| Compound | Symmetry | Functional | Result |
|---|---|---|---|
| In$_2$ZnHfN$_4$ (indium zinc hafnium nitride) | Pm | HSE06 | calculated band gap E$_g$ 1.64 eV |
| intermetallic YPt$_3$Zn$_2$ | P6$_3$/mmc | r2SCAN | Y 4d PDOS per atom integrated over occupied states 2.1; DOS-weighted average of E − E$_F$ over occupied Y 4d states -3.10 eV; Pt 5d PDOS per atom integrated over occupied states 9.2; DOS-weighted average of E − E$_F$ over occupied Pt 5d states -3.29 eV; Zn 3d PDOS per atom integrated over occupied states 10; DOS-weighted average of E − E$_F$ over occupied Zn 3d states -7.31 eV |
| Y2Ni3Si2 | C2/m | r2SCAN | Fermi-level DOS projected onto Y 4d orbitals (per eV per Y atom) 0.84; Fermi-level DOS projected onto Ni 3d orbitals (per eV per Ni atom) 0.53; Fermi-level DOS projected onto Si 3p orbitals (per eV per Si atom) 0.38 |
| Ru$_2$SiB$_2$ | I4/mmm | r2SCAN | unscreened Drude plasma energy 2.43 eV; minimum principal-axis bare plasma energy ħω_p,min 2.22 eV; solar absorptance of an opaque sample 57 %; visible transmittance T$_{vis}$ at a film thickness of 10 nm 29 %; average interband contribution to Im(ε) in the 800–2500 nm range 13 |